1. monoclinic Ta2CoSi2 (#12): r2SCAN meta-GGA largest atomic magnetic moment 0.61 μ_B, saturation magnetization 0.00 T, abs(P(EF)) 0.00 %, magnetic energy difference ΔE = E_other − EFM (lowest-energy other order) -20 meV per magnetic atom
2. orthorhombic Li3MnN2 (#72): r2SCAN meta-GGA largest atomic magnetic moment 2.91 μ_B, saturation magnetization 0.21 T, abs(P(EF)) 37 %, magnetic energy difference ΔE = E_other − EFM (lowest-energy other order) -115 meV per magnetic atom
3. Ba2SrFeN3 (R-3): r2SCAN meta-GGA largest atomic magnetic moment 1.60 μ_B, magnetic energy difference ΔE = E_other − EFM (lowest-energy other order) -35 meV per magnetic atom
4. tetragonal V4Cr5 (#139): r2SCAN meta-GGA largest atomic magnetic moment 2.13 μ_B, saturation magnetization 0.00 T, abs(P(EF)) 0.00 %, magnetic energy difference ΔE = E_other − EFM (lowest-energy other order) -31 meV per magnetic atom
5. monoclinic Ba3FeTiN4 (#12): r2SCAN meta-GGA largest atomic magnetic moment 2.50 μ_B, saturation magnetization 0.00 T, magnetic energy difference ΔE = E_other − EFM (lowest-energy other order) -423 meV per magnetic atom
6. MnCoAsF (R-3m): r2SCAN+rVV10 (remark: the magnetic order is undecided) largest atomic magnetic moment 4.41 μ_B, saturation magnetization 0.92 T, abs(P(EF)) 99 %, magnetic energy difference ΔE = E_other − EFM (lowest-energy other order) 1 meV per magnetic atom
7. tetragonal La8GeP5 (#82): r2SCAN meta-GGA largest atomic magnetic moment 0.04 μ_B, saturation magnetization 0.02 T, abs(P(EF)) 3 %
8. trigonal MnCoGa (#156): r2SCAN meta-GGA (remark: the magnetic order is undecided) largest atomic magnetic moment 3.29 μ_B, saturation magnetization 0.33 T, abs(P(EF)) 62 %, magnetic energy difference ΔE = E_other − EFM (lowest-energy other order) -17 meV per magnetic atom